At the r²SCAN level, orthorhombic Mn₃Fe in No. 63 shows an E above hull of 84 meV atom⁻¹, a cohesive energy Ec of 3.50 eV per atom, a density of states at the Fermi level of 0.63 per eV per atom, a Sommerfeld constant without mass enhancement of 5.88 mJ/(mol K²) and a theoretical density of 6.99 g/cm^3. According to r²SCAN, orthorhombic Eu₂Pt₃Si₅ in No. 72 has an E above hull of 0.0 meV atom⁻¹, a cohesive energy Ec of 5.43 eV per atom, a density of states at the Fermi level of 0.42 per eV per atom, a Sommerfeld constant without mass enhancement of 10.0 mJ/(mol K²), a theoretical density of 9.73 g/cm^3 and a spin-orbit-corrected formation energy per atom of -0.953 eV per atom. According to r²SCAN+rVV10, tetragonal Li₄Ba₂InBi₃ in No. 115 has an E above hull of 59 meV atom⁻¹, a cohesive energy Ec of 2.88 eV per atom, a density of states at the Fermi level of 0.35 per eV per atom, a Sommerfeld constant without mass enhancement of 8.3 mJ/(mol K²), a theoretical density of 6.25 g/cm^3 and a spin-orbit-corrected formation energy per atom of -0.765 eV per atom. According to r²SCAN, rhombohedral HfFe₃Co₈Ga₄ in No. 166 has an E above hull of 34 meV atom⁻¹, a cohesive energy Ec of 4.62 eV per atom, a density of states at the Fermi level of 0.41 per eV per atom, a Sommerfeld constant without mass enhancement of 15.4 mJ/(mol K²), a theoretical density of 9.53 g/cm^3 and a spin-orbit-corrected formation energy per atom of -0.271 eV per atom. At the r²SCAN level, trigonal Na₅Os₃O₁₂ in No. 157 shows an E above hull of 16 meV atom⁻¹, a cohesive energy Ec of 4.65 eV per atom, a density of states at the Fermi level of 0.18 per eV per atom, a Sommerfeld constant without mass enhancement of 8.6 mJ/(mol K²), a theoretical density of 5.93 g/cm^3 and a spin-orbit-corrected formation energy per atom of -1.465 eV per atom. At the r²SCAN level, Cr2Se3 in P-1 shows an E above hull of 12 meV atom⁻¹, a cohesive energy Ec of 3.73 eV per atom, a density of states at the Fermi level of 0.15 per eV per atom, a Sommerfeld constant without mass enhancement of 1.80 mJ/(mol K²) and a theoretical density of 5.56 g/cm^3. When Cr2Se3 (M (monoclinic, I2/m), C2/m) is measured, the density is 5.8 g/cm³. When Cr2Se3 (phase not stated) is measured, the cohesive energy is 3.47 eV per atom (heats of formation). At the r²SCAN level, tetragonal FePd₉In₂ in No. 123 shows an E above hull of 22 meV atom⁻¹, a cohesive energy Ec of 4.23 eV per atom, a density of states at the Fermi level of 0.62 per eV per atom, a Sommerfeld constant without mass enhancement of 17.5 mJ/(mol K²) and a theoretical density of 11.13 g/cm^3. At the r²SCAN level, BaRhSn in P21/c shows an E above hull of 0.0 meV atom⁻¹, a cohesive energy Ec of 4.25 eV per atom, a density of states at the Fermi level of 0.51 per eV per atom, a Sommerfeld constant without mass enhancement of 3.63 mJ/(mol K²), a theoretical density of 6.78 g/cm^3 and a spin-orbit-corrected formation energy per atom of -0.675 eV per atom. According to r²SCAN+rVV10, orthorhombic Ca₅Bi₂Sb₂ in No. 64 has an E above hull of 13 meV atom⁻¹, a cohesive energy Ec of 3.51 eV per atom, a density of states at the Fermi level of 0.22 per eV per atom, a Sommerfeld constant without mass enhancement of 4.68 mJ/(mol K²), a theoretical density of 5.13 g/cm^3 and a spin-orbit-corrected formation energy per atom of -1.085 eV per atom. At the r²SCAN level, tetragonal CoNi₉Sb₂ in No. 123 shows an E above hull of 52 meV atom⁻¹, a cohesive energy Ec of 4.35 eV per atom, a density of states at the Fermi level of 0.94 per eV per atom, a Sommerfeld constant without mass enhancement of 26.5 mJ/(mol K²), a theoretical density of 9.61 g/cm^3 and a spin-orbit-corrected formation energy per atom of -0.036 eV per atom. At the r²SCAN level, tetragonal Tm₅Ir₃ in No. 130 (remark: 4f levels left out) shows an E above hull of 0.0 meV atom⁻¹, a density of states at the Fermi level of 0.56 per eV per atom, a Sommerfeld constant without mass enhancement of 10.56 mJ/(mol K²), a theoretical density of 13.28 g/cm^3 and a spin-orbit-corrected formation energy per atom of -0.989 eV per atom. According to r²SCAN, orthorhombic Ti₃PtN in No. 63 has an E above hull of 39 meV atom⁻¹, a cohesive energy Ec of 6.22 eV per atom, a density of states at the Fermi level of 0.65 per eV per atom, a Sommerfeld constant without mass enhancement of 7.70 mJ/(mol K²), a theoretical density of 8.57 g/cm^3 and a spin-orbit-corrected formation energy per atom of -1.320 eV per atom. According to r²SCAN, tetragonal ScRu₂Ge₂ in No. 139 has an E above hull of 75 meV atom⁻¹, a cohesive energy Ec of 5.42 eV per atom, a density of states at the Fermi level of 0.51 per eV per atom, a Sommerfeld constant without mass enhancement of 6.05 mJ/(mol K²) and a theoretical density of 7.74 g/cm^3. According to r²SCAN, tetragonal HfTi₂SnC in No. 123 has an E above hull of 92 meV atom⁻¹, a cohesive energy Ec of 5.94 eV per atom, a density of states at the Fermi level of 0.38 per eV per atom, a Sommerfeld constant without mass enhancement of 4.50 mJ/(mol K²), a theoretical density of 8.27 g/cm^3 and a spin-orbit-corrected formation energy per atom of -0.620 eV per atom. According to r²SCAN, NiPt8Cu2 in C2/m has an E above hull of 38 meV atom⁻¹, a cohesive energy Ec of 5.36 eV per atom, a density of states at the Fermi level of 0.97 per eV per atom, a Sommerfeld constant without mass enhancement of 25.2 mJ/(mol K²), a theoretical density of 18.37 g/cm^3 and a spin-orbit-corrected formation energy per atom of -0.090 eV per atom. At the r²SCAN level, tetragonal Y₂MgCoC in No. 123 shows an E above hull of 65 meV atom⁻¹, a cohesive energy Ec of 4.68 eV per atom, a density of states at the Fermi level of 0.55 per eV per atom, a Sommerfeld constant without mass enhancement of 6.45 mJ/(mol K²) and a theoretical density of 4.75 g/cm^3.